Computed values

According to DFT-r2SCAN, CuPt-type Ga₀.₅In₀.₅As has a cell volume (hexagonal axes) of 307.5 Å³ and a number of atoms in the cell of 12.
At the DFT-PBEsol level, GeSc₂Se₂Te₂ (I4̄m2) shows a cell volume (Z = 2) of 356.6 Å³.
At the DFT-PBE level, CrMnS₂ (Imm2) shows a cell volume of 249.9 Å³ and a number of atoms in the cell of 16.
At the DFT-PBEsol level, cubic perovskite strontium ferrate(IV) (Pm3̄m) shows a cell volume (Z = 1) of 54.66 Å³.
At the RPBE level, AgYS₂ (R3̄m) shows a cell volume (hexagonal axes, Z = 3) of 270.7 Å³ and a volume per atom of 22.55 Å³.
According to DFT-r2SCAN, Cs₂Ca₂Si₃O₉ (Pc) has a cell volume of 535.4 Å³ and a number of formula units Z of 2.
According to DFT-PBEsol, CdHg2Zn2O5 (R3m) has a cell volume (hexagonal axes) of 440.4 Å³, a number of formula units Z of 3 and a volume per atom of 14.68 Å³.
At the DFT-r2SCAN level, Fe₁₃CoIr₂ (P4/mmm) shows a cell volume of 194.0 Å³ and a number of formula units Z of 1.
At the DFT-r2SCAN level, FeCo₃Pd (P2₁/m) shows a cell volume (10 atoms) of 119.8 Å³.
At the r2SCAN+U level, V₂AsO₆ (Pc) shows a cell volume (Z = 2) of 174.6 Å³.
At the rev-vdW-DF2 level, CdTe (cadmium telluride) (R3̄m) shows a cell volume (hexagonal axes, 12 atoms) of 391.0 Å³.
According to MACE-MPA-0 (machine-learned potential), ordered Cs₀.₅Rb₀.₅I (P3̄m1) has a cell volume (4 atoms) of 226.2 Å³ and a volume per atom of 56.54 Å³.
According to rVV10, Cu₂Te (copper(I) telluride) (C2/m) has a cell volume of 235.1 Å³, a number of formula units Z of 4 and a volume per atom of 19.59 Å³.
According to SevenNet-l3i5 (machine-learned potential), Zn₇S₂Se₅ (R3m) has a cell volume (hexagonal axes) of 951.5 Å³ and a number of formula units Z of 3.
At the DFT-r2SCAN level, TaNi₄Al₃ (R3̄m) shows a cell volume (hexagonal axes) of 299.8 Å³ and a number of formula units Z of 3.
At the DFT-r2SCAN level, PdSnS (P2₁3) shows a cell volume (12 atoms) of 235.2 Å³.
According to MACE-MPA-0 (machine-learned potential), MgHgSe2 (P3m1) has a cell volume of 116.3 Å³ and a number of formula units Z of 1.
According to DFT-PBE, ordered Rb₀.₅Li₀.₅F (Cmce) has a cell volume (32 atoms) of 534.1 Å³.
According to DFT-PBEsol, Al₄P₂AsSb (P4̄2m) has a cell volume of 184.7 Å³ and a number of formula units Z of 1.
According to r2SCAN+rVV10, Zr3SbSe8 (R-3m) has a cell volume (hexagonal axes) of 960.1 Å³, a number of atoms in the cell of 36 and a volume per atom of 26.67 Å³.
At the DFT-PBEsol level, Zr₂TlN MAX phase shows a cell volume of 137.9 Å³ and a number of atoms in the cell of 8.
At the DFT-r2SCAN level, Ag₄Sb (I4/m) shows a cell volume (10 atoms) of 189.9 Å³.
According to r2SCAN+rVV10, defect chalcopyrite zinc aluminum selenide has a cell volume of 332.5 Å³ and a number of formula units Z of 2.
According to DFT-PBEsol, NaLaRu₂O₆ (P4/mmm) has a cell volume of 117.4 Å³ and a number of formula units Z of 1.